First-principles data

We ran r2SCAN on Ti4TaCo5 in #123 (remark: metallic, and in good metals electrons carry most of the heat) and found that its ratio of bulk modulus to shear modulus is 1.95, its longitudinal sound velocity v_L is 5.93 km/s, its transverse elastic wave velocity v_t is 3.27 km/s, its mean acoustic wave velocity is 3.65 km/s, its characteristic Debye temperature Θ is 455 K and its minimum lattice thermal conductivity κ_min is 1.2 W/mK. When Ca2TeSe in #166 is calculated with r²SCAN+rVV10, the electron effective mass in the ab plane is 0.38 m0 and the c-axis electron effective mass is 0.39 m0. When PdIn in #63 is calculated with r2SCAN, the hyperbolic window width is 0.00 eV and the average interband ε₂ between 800 and 2500 nm is 24. When KCaAsI6 in P312 is calculated with r²SCAN+rVV10, the VB1–VB2 splitting is 0.00 eV.